Simulation summary

the Ta-W-Pt compound TaW3Pt2 (Cmmm) was studied in r2SCAN+rVV10, where its volume of the unit cell (Z = 2) equals 188.6 Å³.
Nb2Se3 (niobium selenide) (P21/m) was studied in r2SCAN+rVV10, where its unit-cell volume equals 202.6 Å³ and its number of formula units Z equals 2.
Within DFT-r2SCAN, wolframite-type manganese(II) molybdate (P2/c) is found to have a cell volume V (Z = 2) of 134.0 Å³ and a volume per atom of 11.17 Å³.
Within r2SCAN+rVV10, GaBi (P4/nmm) is found to have a volume of the unit cell of 107.6 Å³ and a number of atoms in the cell of 4.
OsO4 (C2/c) was studied in r2SCAN+rVV10, where its cell volume (20 atoms) equals 296.0 Å³.
Within DFT-r2SCAN, ZnAlF5 (zinc aluminum fluoride) (Immm) is found to have a cell volume (Z = 2) of 160.9 Å³.
the Ni-Cu-Au-Zn compound NiCuAuZn (F-43m) was studied in DFT-r2SCAN, where its unit-cell volume (16 atoms) equals 211.2 Å³.
Within DFT-r2SCAN, In2AlN3 (indium aluminum nitride) (P-3m1) is found to have a unit cell volume of 67.10 Å³ and a number of atoms in the cell of 6.
L12 Pd3Fe (Pm-3m) was studied in DFT-PBEsol, where its unit-cell volume (4 atoms) equals 55.98 Å³.
gold monofluoride (AuF) (Fm-3m) was studied in DFT-r2SCAN, where its cell volume V (8 atoms) equals 123.3 Å³.
Within DFT-HSE06, Ba2GaTaO6 (barium gallium tantalum oxide) (Fm-3m) is found to have a cell volume V (Z = 4) of 521.6 Å³ and a volume per atom of 13.04 Å³.
Sc3YN2 (scandium yttrium nitride) (P63/mmc) was studied in DFT-r2SCAN, where its unit cell volume equals 203.0 Å³ and its number of atoms in the cell equals 12.
Within PET-MAD-S 1.6 (machine-learned potential), thallium lead triiodide (TlPbI3) (Cmcm) is found to have a cell volume of 844.3 Å³, a number of atoms in the cell of 20 and a volume per atom of 42.22 Å³.
Within r2SCAN+rVV10, In2Te3 (P61) is found to have a unit-cell volume of 1079 Å³, a number of formula units Z of 6 and a volume per atom of 35.96 Å³.
BaBeNH (Pmc21) was studied in DFT-PBE, where its conventional cell volume (Z = 2) equals 129.2 Å³.
Within DFT-r2SCAN, iridium dinitride (IrN2) (P21/c) is found to have a conventional cell volume (Z = 4) of 109.9 Å³.
Within DFT (LDA), nickel monoxide (NiO) (F-43m) is found to have a volume of the unit cell of 81.23 Å³ and a number of formula units Z of 4.
Within MACE-MPA-0 (machine-learned potential), the Zr-Ir-Ni-Zn compound Zr3IrNi2Zn3 (P-62m) is found to have a unit cell volume of 147.3 Å³ and a number of formula units Z of 1.
Within DFT-PBEsol, KMgNiO6I (P312) is found to have a volume of the conventional unit cell of 150.3 Å³ and a number of atoms in the cell of 10.
HfSn2GeO8 (P2/m) was studied in DFT-PBEsol, where its conventional cell volume equals 138.5 Å³ and its number of atoms in the cell equals 12.
the Pd-Mg compound PdMg (R-3m) was studied in DFT-PBEsol, where its unit cell volume (hexagonal axes) equals 93.13 Å³ and its number of atoms in the cell equals 6.
LiZn4P11 (F-43m) was studied in DFT-r2SCAN, where its unit-cell volume (Z = 4) equals 1144 Å³ and its volume per atom equals 17.88 Å³.
disodium carbonate (Na2CO3) (P-1) was studied in DFT-PBE, where its unit cell volume (12 atoms) equals 145.3 Å³.
V3O4F2 (Pmn21) was studied in r2SCAN+U, where its unit cell volume equals 189.7 Å³ and its number of atoms in the cell equals 18.
Within r2SCAN-L, YNaSTe (Cmmm) is found to have a volume of the unit cell of 417.7 Å³ and a number of formula units Z of 4.
Within DFT-HSE06, Cs2TaOBr5 (I4mm) is found to have a unit cell volume (Z = 2) of 653.8 Å³.
W2Co21B6 (tungsten cobalt boride) (Fm-3m) was studied in DFT-r2SCAN, where its unit cell volume (116 atoms) equals 1126 Å³.
the Fe-Pt-Pd-Ni compound Fe5PtPdNi3 (P4mm) was studied in DFT-PBEsol, where its volume of the unit cell equals 118.6 Å³ and its number of atoms in the cell equals 10.
In3AlP3As (P3m1) was studied in DFT (LDA), where its conventional cell volume (8 atoms) equals 195.9 Å³.
Within DFT-PBEsol, SrPt4Sb6 (strontium platinum antimonide) (C2/c) is found to have a unit-cell volume (Z = 4) of 1060 Å³.
Cu6SnMoS8 (copper tin molybdenum sulfide) (F-43m) was studied in MACE-MPA-0 (machine-learned potential), where its volume of the unit cell (Z = 4) equals 1284 Å³ and its volume per atom equals 20.06 Å³.
rhombohedral elemental antimony was studied in PW91, where its volume of the conventional unit cell (hexagonal axes) equals 195.0 Å³ and its number of atoms in the cell equals 6.